DFT results

According to r2SCAN+rVV10 with HSE06 band edges, a tellurium interstitial in HgBeTe₂ [I4̄2d] has an ε(+2/+1) − E$_{v}$ of 0.24 eV, an E$_{c}$ − ε(+2/+1) of 1.66 eV, an ε(+1/0) − E$_{v}$ of 0.53 eV, an E$_{c}$ − ε(+1/0) of 1.38 eV, an ε(0/-2) − E$_{v}$ of 1.69 eV and an E$_{c}$ − ε(0/-2) of 0.22 eV.
At the r2SCAN with HSE06 band edges level, As on O's site in monoclinic HfO2 [P21/c] (site 4e at 0.43 0.17 0.66) (remark: further charges may be stable) shows an ε(+3/+1) − E$_{v}$ of 2.56 eV, an E$_{c}$ − ε(+3/+1) of 3.12 eV, an ε(+1/-1) − E$_{v}$ of 3.44 eV and an E$_{c}$ − ε(+1/-1) of 2.25 eV.
According to r2SCAN+rVV10 with HSE06 band edges, the v$_{Pd}$ defect in PdSeO$_{3}$ [P2$_{1}$/m] (remark: further charges may be stable) has an ε(-1/-2) − E$_{v}$ of 1.08 eV and an E$_{c}$ − ε(-1/-2) of 1.76 eV.
At the DFT-HSE06 level, Ge on Cd's site in CdGeN2 [I-42d] (remark: further charges may be stable) shows an ε(+2/+1) − E$_{v}$ of 1.96 eV, an E$_{c}$ − ε(+2/+1) of 0.06 eV, an ε(+1/0) − E$_{v}$ of 2.01 eV and an E$_{c}$ − ε(+1/0) of 0.02 eV.
According to r2SCAN with HSE06 band edges, O vacancy in Rb2BaCr2O8 [R-3m] (site 6c at 0 0 0.33) (remark: further charges may be stable) has an ε(+2/+1) − E$_{v}$ of 2.79 eV, an E$_{c}$ − ε(+2/+1) of 1.68 eV, an ε(+1/0) − E$_{v}$ of 3.58 eV and an E$_{c}$ − ε(+1/0) of 0.89 eV.
According to DFT-HSE06, Ca on Mo's site in scheelite-type CaMoO4 [I41/a] has an ε(+1/0) − E$_{v}$ of 2.00 eV, an E$_{c}$ − ε(+1/0) of 3.06 eV, an ε(0/-1) − E$_{v}$ of 2.21 eV, an E$_{c}$ − ε(0/-1) of 2.85 eV, an ε(-1/-2) − E$_{v}$ of 2.66 eV and an E$_{c}$ − ε(-1/-2) of 2.40 eV.
According to DFT-HSE06, Nb$_{W}$–P$_{Se}$ in 2H-WSe$_{2}$ [P6$_{3}$/mmc] has an ε(0/-1) − E$_{v}$ of 0.18 eV, an E$_{c}$ − ε(0/-1) of 1.27 eV, an ε(-1/-2) − E$_{v}$ of 0.64 eV and an E$_{c}$ − ε(-1/-2) of 0.81 eV.
At the r2SCAN with HSE06 band edges level, the Sc$_{Mg}$ defect in cesium magnesium hydride (Cs$_{4}$Mg$_{3}$H$_{10}$) [Cmce] (site 8f at 0 0.12 0.84) (remark: further charges may be stable) shows an ε(+1/0) − E$_{v}$ of 2.93 eV, an E$_{c}$ − ε(+1/0) of 1.34 eV, an ε(0/-1) − E$_{v}$ of 4.20 eV and an E$_{c}$ − ε(0/-1) of 0.07 eV.
According to DFT-HSE06, In on Cd's site in MgCd4Te5 [R3m] (site 3a at 0 0 0.2) (remark: further charges may be stable) has an ε(+1/0) − E$_{v}$ of 1.76 eV and an E$_{c}$ − ε(+1/0) of 0.02 eV.
According to DFT-HSE06, the N$_{Te}$ defect in TiGeTe$_{6}$ [C2/m] (site 4i at 0.37 0 0.54) has an ε(0/-1) − E$_{v}$ of 0.00 eV and an E$_{c}$ − ε(0/-1) of 0.56 eV.
At the DFT-HSE06 level, the O$_{P}$ defect in In$_{3}$AsP$_{2}$ [Cc] (site 4a at 0.38 0.42 0.13) shows an ε(+1/0) − E$_{v}$ of 1.07 eV and an E$_{c}$ − ε(+1/0) of 0.00 eV.
At the r2SCAN with HSE06 band edges level, the Cu$_{Si}$ defect in zinc blende SiC shows an ε(+1/0) − E$_{v}$ of 0.29 eV, an E$_{c}$ − ε(+1/0) of 1.94 eV, an ε(0/-1) − E$_{v}$ of 1.59 eV, an E$_{c}$ − ε(0/-1) of 0.64 eV, an ε(-1/-2) − E$_{v}$ of 2.21 eV and an E$_{c}$ − ε(-1/-2) of 0.02 eV.
At the DFT-r2SCAN level, the As$_{Si}$ defect in Si$_{3}$N$_{4}$ glass (mean over sites) (remark: the same calculation in HSE06 failed its lab check in oxides; a learned potential made the glass) shows an ε(+1/0) − E$_{v}$ of 1.61 eV, an ε(0/-1) − E$_{v}$ of 1.23 eV and an ε(+1/-1) − E$_{v}$ of 1.42 eV.
At the r2SCAN with HSE06 band edges level, the C$_{O}$ defect in BaSiO$_{3}$ [R$\bar{3}$m] (site 9e at 0.5 0 0) (remark: further charges may be stable) shows an ε(-1/-2) − E$_{v}$ of 3.50 eV and an E$_{c}$ − ε(-1/-2) of 1.81 eV.
At the r2SCAN with HSE06 band edges level, the v$_{Ba}$ defect in barium zinc niobium oxide (Ba$_{3}$ZnNb$_{2}$O$_{9}$) [P$\bar{3}$m1] (site 2d at 1/3 2/3 0.34) (remark: further charges may be stable) shows an ε(+4/+3) − E$_{v}$ of 0.34 eV, an E$_{c}$ − ε(+4/+3) of 4.01 eV, an ε(+3/-2) − E$_{v}$ of 0.93 eV and an E$_{c}$ − ε(+3/-2) of 3.43 eV.
According to DFT-r2SCAN, C$_{Si}$–Zr$_{Si}$ in alpha-quartz SiO$_{2}$ has an ε(+1/0) − E$_{v}$ of 0.38 eV and an ε(0/-1) − E$_{v}$ of 5.44 eV.
At the r2SCAN with HSE06 band edges level, the Sn$_{In}$ defect in radium indium oxide (Ra$_{2}$In$_{2}$O$_{5}$) [Ima2] (site 4a at 0 0 0.5) shows an ε(+1/0) − E$_{v}$ of 1.87 eV and an E$_{c}$ − ε(+1/0) of 0.01 eV.
At the r2SCAN with HSE06 band edges level, the v$_{Ba}$ defect in barium calcium palladium oxide (Ba$_{2}$CaPd$_{3}$O$_{6}$) [Fmmm] (site 8h at 0 0.23 0) (remark: further charges may be stable) shows an ε(-1/-2) − E$_{v}$ of 0.57 eV and an E$_{c}$ − ε(-1/-2) of 2.50 eV.
At the DFT-HSE06 level, the La$_{Sr}$ defect in apatite-type Sr$_{5}$V$_{3}$O$_{12}$F (site 4f at 1/3 2/3 0.0) (remark: further charges may be stable) shows an ε(+1/0) − E$_{v}$ of 4.93 eV and an E$_{c}$ − ε(+1/0) of 0.73 eV.
According to r2SCAN+rVV10 with HSE06 band edges, the Re$_{Mo}$ defect in 3R-MoTe$_{2}$ [R3m] has an ε(+1/0) − E$_{v}$ of 0.88 eV and an E$_{c}$ − ε(+1/0) of 0.37 eV.
At the DFT-HSE06 level, N$_{O}$–v$_{La}$ in A-type La$_{2}$O$_{3}$ (remark: the host may rearrange around N_O–v_La(0)) shows an ε(+1/0) − E$_{v}$ of 2.48 eV, an E$_{c}$ − ε(+1/0) of 2.82 eV, an ε(0/-3) − E$_{v}$ of 2.71 eV and an E$_{c}$ − ε(0/-3) of 2.59 eV.
According to r2SCAN with HSE06 band edges, Zr on Bi's site in CsBiF6 [R-3] has an ε(+1/0) − E$_{v}$ of 1.37 eV, an E$_{c}$ − ε(+1/0) of 4.03 eV, an ε(0/-1) − E$_{v}$ of 2.78 eV and an E$_{c}$ − ε(0/-1) of 2.62 eV.
According to DFT-r2SCAN, N$_{O}$–Ti$_{Zr}$ in monoclinic ZrO$_{2}$ has an ε(+4/+3) − E$_{v}$ of 0.37 eV, an ε(+3/+2) − E$_{v}$ of 1.00 eV, an ε(+2/-1) − E$_{v}$ of 1.24 eV and an ε(-1/-2) − E$_{v}$ of 3.73 eV.
According to DFT-HSE06, Ca on W's site in Ba2CaWO6 [I4/m] has an ε(-1/-2) − E$_{v}$ of 1.57 eV, an E$_{c}$ − ε(-1/-2) of 2.75 eV, an ε(-2/-4) − E$_{v}$ of 2.33 eV and an E$_{c}$ − ε(-2/-4) of 1.99 eV.
According to r2SCAN with HSE06 band edges, the Zn$_{Se}$ defect in zinc rhodium selenide (ZnRh$_{2}$Se$_{4}$) [Fd$\bar{3}$m] (remark: further charges may be stable) has an ε(+1/0) − E$_{v}$ of 1.29 eV and an E$_{c}$ − ε(+1/0) of 0.04 eV.
At the r2SCAN with HSE06 band edges level, the Zr$_{i}$ defect in wurtsalt ZnZrN$_{2}$ [P3m1] (remark: further charges may be stable) shows an ε(+4/+3) − E$_{v}$ of 2.06 eV and an E$_{c}$ − ε(+4/+3) of 1.15 eV.
At the r2SCAN with HSE06 band edges level, the Sn$_{Te}$ defect in α-TeO$_{2}$ (remark: further charges may be stable) shows an ε(0/-1) − E$_{v}$ of 2.31 eV, an E$_{c}$ − ε(0/-1) of 1.85 eV, an ε(-1/-2) − E$_{v}$ of 2.37 eV and an E$_{c}$ − ε(-1/-2) of 1.78 eV.
At the DFT-HSE06 level, F on O's site in SrSeO4 [P21/c] (site 4e at 0.33 0.61 0.02) (remark: further charges may be stable) shows an ε(+1/-1) − E$_{v}$ of 2.92 eV and an E$_{c}$ − ε(+1/-1) of 3.04 eV.
At the r2SCAN+rVV10 with HSE06 band edges level, the S$_{i}$ defect in ordered Hg$_{0.5}$Cd$_{0.5}$S [Pna2$_{1}$] shows an ε(+2/+1) − E$_{v}$ of 0.43 eV, an E$_{c}$ − ε(+2/+1) of 0.90 eV, an ε(+1/0) − E$_{v}$ of 0.57 eV and an E$_{c}$ − ε(+1/0) of 0.76 eV.
According to DD-RSH-CAM, Sb on Pd's site in LaPdSbO6 [P312] (remark: further charges may be stable) has an ε(+1/0) − E$_{v}$ of 3.29 eV and an E$_{c}$ − ε(+1/0) of 1.59 eV.
According to DFT-HSE06, the Cl$_{O}$ defect in tetragonal BaTiO$_{3}$ (site 1b at 0.5 0.5 0.04) (remark: further charges may be stable; By its imaginary polar vibration the perfect crystal would distort at 0 K, and these numbers are for the undistorted form) has an ε(+1/0) − E$_{v}$ of 3.13 eV and an E$_{c}$ − ε(+1/0) of 0.22 eV.
At the r2SCAN+rVV10 with HSE06 band edges level, a samarium-on-silver substitution in AgCu₂TaSe₄ [P4̄2m] (remark: 4f levels left out) shows an ε(+2/+1) − E$_{v}$ of 0.77 eV, an E$_{c}$ − ε(+2/+1) of 1.54 eV, an ε(+1/0) − E$_{v}$ of 1.54 eV, an E$_{c}$ − ε(+1/0) of 0.77 eV, an ε(0/-1) − E$_{v}$ of 2.16 eV and an E$_{c}$ − ε(0/-1) of 0.15 eV.